Simulation summary

| Formula | Symmetry | System | observed | Theory | Result |
|---|---|---|---|---|---|
| PbSi$_5$ (lead silicide) | P3m1 | Ga atom occupying a Pb lattice site, 1 out of 4 | - | DFT-LDA | density of states within about 0.4 eV of the Fermi level 0.113 states/eV per atom |
| Sn3SiGe4 | P-43m | - | - | WC+SOC | density of states within about 0.4 eV of the Fermi level 0.082 states/eV per atom |
| Hf$_5$C$_2$N$_3$ | C2/m | - | - | rSCAN | density of states within about 0.4 eV of the Fermi level 0.228 states/eV per atom |
| Ag | - | - | plasma energy 9.2 eV (Drude fit with constant interband permittivity) | DFT (PBEsol) | density of states within about 0.4 eV of the Fermi level 0.261 states/eV per atom; Drude plasma energy (mean over directions) 9.230 eV; resistivity times mean free path, ρλ (mean over directions) 8.314 10⁻¹⁶ Ω m² |